DFT results

| formula | symmetry | case | functional | E_surf [J/m2] |
|---|---|---|---|---|
| tetragonal Pt₂BaB₂(105) | I4/mmm, #139 | - | DFT-LDA | 1.08 |
| hexagonal CuCaSb(101̄2) | P6₃/mmc, #194 | - | r2SCAN+rVV10 | 0.93 |
| tetragonal In₆IrBa(102) | P4/mmm, #123 | - | DFT (r2SCAN) | 0.69 |
| YCoRu | Imma | (103) surface | DFT (r2SCAN) | 1.95 |
| Nb8Fe | Fmmm | (001) surface, 6.8 Å film | DFT (PBEsol) | 2.53 |
| monoclinic TaCu₃Ca₂O₆(131̄) | C2/m, #12 | - | DFT (r2SCAN) | 0.78 |
| orthorhombic MnCoSi | Pnma | (101) surface, ending in MnSi over Mn | DFT (r2SCAN) | 1.88 |
| rhombohedral BiNaSe₂(213̄4) | R3̄m, #166 | - | DFT (r2SCAN) | 0.36 |
| monoclinic La₄PTe₂S(111) | P2/m, #10 | top layer 2 La, then PTe₂S | r2SCAN+rVV10 | 0.72 |
| GeSeS | P-1 | (100) surface | r2SCAN+D4 | 0.11 |
| tetragonal Pd₃NiFe₈(103) | P4/mmm, #123 | - | DFT (r2SCAN) | 2.11 |
| tetragonal Mg₂Sc₂Y(001) | I4/mmm, #139 | - | DFT (PBEsol) | 0.99 |
| orthorhombic AlGdO₃(110) | Imma, #74 | top layer a half-occupied layer of GdO, then O | DFT (r2SCAN) | 1.92 |
| orthorhombic ZnGeSb₂(010) | Pna2₁, #33 | - | r2SCAN+rVV10 | 0.63 |
| monoclinic EuAg₃MgIr₃S₈O₃₂(111̄) | C2/m, #12 | - | DFT (r2SCAN) | 0.55 |
| monoclinic TiLaO₃(001) | C2/m, #12 | thickness t = 5.8 Å | DFT (r2SCAN) | 1.46 |